Calculations on CuCsTe [No. 12] with r²SCAN+rVV10 shifted to the HSE06 gap yield a refractive index at 33° from [001] at a wavelength of 589 nm of 2.22, a n(589 nm) at 46° from the a axis of 2.73 and a refractive index n_b at 589 nm of 2.85.